First-principles data

With r2SCAN+SOC, we obtain for electrons in the conduction band of CuBe2GaS4 in I-42m, #121 a S (600 K, doping 1e+18 cm⁻³) of -571 μV/K, a S (600 K, doping 1e+19 cm⁻³) of -377 μV/K, a S (600 K, doping 1e+20 cm⁻³) of -210 μV/K and a S (600 K, doping 1e+21 cm⁻³) of -96 μV/K.
With DFT (r2SCAN), we obtain for MnNiPtAl in F-43m, #216 a real part of the dielectric function at 633 nm of -1.3 and an ε_2 at 633 nm of 10.
Calculations on Mn2Pd5As in Pbam, #55 with DFT (r2SCAN) yield a principal component of the electric field gradient at the manganese site of 1.40 ×10²¹ V/m², a quadrupole asymmetry parameter for manganese of 0.89, a modulus of the manganese nuclear quadrupole coupling e²Qq/h of 11.2 MHz, a highest Mn NQR frequency of 3.00 MHz, a principal component of the electric field gradient at the arsenic site of 4.86 ×10²¹ V/m² and a quadrupole asymmetry parameter for arsenic of 0.04.
With hybrid DFT (HSE06), we obtain for Al2PSb in P3m1 an atomic volume of 24.6 Å³ per atom.
With DFT (r2SCAN), we obtain for Mg6Ir2Cu in P-3m1, #164 a density of states at the Fermi energy of 0.41 per eV per atom.
Calculations on Mg(VO)2(PO4)2 in P21/c, #14 (temperature: 300) with Boltzmann equation in PET-OMat, on a structure that the potential relaxed and DFT didn't (remark: without scattering by spins) yield a Tr(κ_L)/3 at room temperature (BTE, ML interatomic potential) of 4.02 W/mK, a lattice contribution to the thermal conductivity at room temperature, maximum over all directions (Boltzmann transport, machine-learnt potential) of 4.88 W/mK, a smallest principal value of the MLIP-based BTE lattice thermal conductivity tensor at room temperature of 3.15 W/mK, a lattice thermal conductivity anisotropy ratio κ_max/κ_min at room temperature (BTE, machine-learned potential) of 1.55, an average isotopically pure lattice thermal conductivity at room temperature (BTE, machine-learning potential) of 4.02 W/mK and a BTE-calculated a-axis lattice thermal conductivity κ_L at room temperature using a machine learning potential (MLP) of 4.63 W/mK.
With r2SCAN+rVV10, we obtain for Pm-3m TmTl(100) on Fm-3m SrO(100) (remark: this method failed a lab check: work of separation) a W_sep of 1.95 J m⁻².
With r2SCAN shifted to the HSE06 gap+SOC, we obtain for BiSb3Te6 in P21/m, #11 a refractive index at 589 nm for light polarized along b of 4.57, an index of refraction at 27° to the a-axis for a wavelength of 589 nm of 4.84 and a 589 nm refractive index for polarization 11° off the c-axis of 4.91.
Calculations on N on Se's site in SrCu2GeSe4 in Ama2 (site 4b at 0.25 0.05 0.25, in the growth that favours it most) with r2SCAN with HSE06 band edges (remark: further charges may be stable) yield a defect formation energy at the valence band maximum (q = 0) of 3.13 eV and a defect formation energy at the valence band maximum (q = -1) of 3.46 eV.
Calculations on hexagonal hafnium diboride with HSE06+SOC yield an intrinsic a-axis conductivity per unit relaxation time (σ_a/τ) at room temperature of 510 ×10¹⁸ per Ω m s, an intrinsic a-axis conductivity per unit relaxation time (σ_a/τ) at T = 600 K of 510 ×10¹⁸ per Ω m s, an intrinsic a-axis conductivity per unit relaxation time (σ_a/τ) at T = 900 K of 500 ×10¹⁸ per Ω m s, an intrinsic σ/τ along c at room temperature of 470 ×10¹⁸ per Ω m s, an intrinsic σ/τ along c at 600 K of 470 ×10¹⁸ per Ω m s and an intrinsic σ/τ along c at 900 K of 470 ×10¹⁸ per Ω m s.
With DFT (r2SCAN), we obtain for ZrMnGe in Pnma a G of 86 GPa and a Young's modulus of 208 GPa.
With DFT (r2SCAN), we obtain for SrPd3Li2 in P6/mmm an atomic volume of 17.6 Å³ per atom.
Calculations on NbPt4Be3 in P4/mmm, #123 with DFT (r2SCAN) yield a real part of the dielectric function at 633 nm of -2.3 and an ε_2 at 633 nm of 24.
With DFT (r2SCAN), we obtain for a (010) slab of beta-sodium aluminum dioxide (top layer O, then NaAl, from the bulk band edges) a surface EA of 1.99 eV.
With DFT (r2SCAN), we obtain for Ni5Si2 in C2/c, #15 a real part of the dielectric function at 633 nm of -4.9 and an ε_2 at 633 nm of 16.
Calculations on hexagonal WS2(0001) deposited on cubic Si(100), fit 4 with r2SCAN+rVV10 yield a W_sep of 0.417 J m⁻², a minimum atom–atom distance between film and substrate of 2.44 angstrom and an interface dipole barrier of -0.114 eV.
With r2SCAN+SOC, we obtain for p-type transport in Ca[B(OH)4]2·2H2O in P2/c, #13 a S (900 K, doping 1e+18 cm⁻³) of 836 μV/K, a S (900 K, doping 1e+19 cm⁻³) of 637 μV/K, a S (900 K, doping 1e+20 cm⁻³) of 439 μV/K and a S (900 K, doping 1e+21 cm⁻³) of 243 μV/K.
With DFT (r2SCAN), we obtain for rhombohedral GaMo4S8 a G of 55.6 GPa, a Young's modulus of 140 GPa, a Poisson's ratio of 0.26, a crystal density of 5.03 g cm⁻³, a B of 97.6 GPa and a Ranganathan–Ostoja-Starzewski anisotropy index of 0.08.
With r2SCAN+SOC, we obtain for PbCuScSe3 in Cmcm, #63 a magnitude of the valence-band spin splitting of 0.00 meV, a valence-band spin-splitting constant of 0.00 eV Å, a magnitude of the conduction-band spin splitting of 0.00 meV and a k-linear conduction-band spin-splitting coefficient of 0.00 eV Å.
Calculations on LaTi2Ga4 in I4/mmm with DFT (r2SCAN) yield a B_0 of 92 GPa.
Calculations on a (22-43) slab of Zr3O in R-3m, #166 with DFT (r2SCAN) yield a surface formation energy of 1.78 J m⁻².
With DFT (r2SCAN), we obtain for La2Ag5Al5 in Pmmm, #47 an elastic modulus c44 of 46.4 GPa, an elastic modulus c55 of 54.7 GPa and an elastic modulus c66 of 55.5 GPa.
With rSCAN, we obtain for a (110) slab of ordered MgS0.5Se0.5 in I-42d, #122 (12.3 Å film) a surface ionization potential (IP) of 6.55 eV.
With r2SCAN+rVV10, we obtain for PtRh3Ni2Al6 in I4mm, #107 an atomic volume of 12.9 Å³ per atom.
With r2SCAN+rVV10, we obtain for Sc(SeH)Se in Pmn21, #31 a mean atoms-in-molecules (AIM) basin volume for Sc of 10.7 Å3, a mean atoms-in-molecules (AIM) basin volume for H of 7.2 Å3 and a mean atoms-in-molecules (AIM) basin volume for Se of 33.2 Å3.
With DFT (r2SCAN), we obtain for Hf2ZrGa2 in P4/mbm, #127 a nearest-neighbour Ga–Ga distance of 2.52 angstrom, a nearest-neighbour Hf–Ga distance of 2.76 angstrom and a nearest-neighbour Zr–Ga distance of 2.89 angstrom.
With DFT (PBEsol), we obtain for ordered Hg0.2Cd0.8Se0.8Te0.2 in Imm2, #44 a G_VRH of 14.65 GPa, a polycrystalline Young's modulus (Hill) of 40.00 GPa, a Poisson's ratio (Hill) of 0.365, a longitudinal wave velocity of the polycrystalline aggregate of 3.341 km/s, a polycrystalline transverse sound velocity of 1.540 km/s and a Debye temperature derived from elastic moduli of 167.4 K.
Calculations on a (110) slab of LiZnTi4O8 in F-43m, #216 with DFT (r2SCAN) yield an electron work function of 3.63 eV.
Calculations on CuGa3As2Se2 in P-4m2, #115 with r2SCAN+rVV10 yield a formation energy per atom of -0.49 eV per atom.
Calculations on Co7Ga3 in C2/m, #12 with DFT (r2SCAN) yield a resistivity–mean free path product along the worst axis of 14.8 ×10⁻¹⁶ Ω m² and a transport spin polarization P_t of 86 %.
With hybrid DFT (HSE06), we obtain for ordered TlYTe1.5S0.5 in P3m1, #156 a calculated smallest direct band-gap energy E_g,dir of 2.40 eV, a calculated E_g^SOC of 0.92 eV and a calculated min. direct gap (incl. SOC) of 2.19 eV.
Calculations on a Ta2Si/Si(111) Schottky junction, with H segregated at the interface with r2SCAN with HSE06 band edges (remark: this method failed its lab check) yield a φ_Bn of 0.54 eV and a φ_Bp of 0.58 eV.